Computed values

| Crystal | Symmetry | Theory | Result |
|---|---|---|---|
| Mn11Ge8 | No. 62 | r²SCAN | unit cell volume (76 atoms) 1072 Å³ |
| UIrSn | P-62m | GGA-PBE | volume of the unit cell (9 atoms) 191.5 Å³; volume per atom 21.28 Å³ |
| zircon-type LuVO4 | No. 141 | GGA-PBE | volume of the unit cell (24 atoms) 314.7 Å³ |
| NbTi2C2N | No. 156 | r²SCAN | unit-cell volume (Z = 1) 62.07 Å³; volume per atom 10.35 Å³ |